Computed values

zinc-blende GeSi (F4̄3m), As at an interstitial site by r2SCAN with HSE06 band edges → E_rel (h⁺ capture at q = -1) 0.09 eV, mean phonon energy ħω for hole capture at q = -1 39 meV, S (Huang–Rhys, lower bound) for h⁺ capture at q = -1 2.2
Al8SbAs7 (F-43m), interstitial Sb by HSE06 → E_rel (h⁺ capture at q = 0) 0.51 eV, mean phonon energy ħω for hole capture at q = 0 20 meV, S (Huang–Rhys, lower bound) for h⁺ capture at q = 0 25.4, classical barrier ΔE_b for non-radiative hole capture in the 0 charge state 0.27 eV, vertical emission energy for radiative hole capture by the 0 state 0.74 eV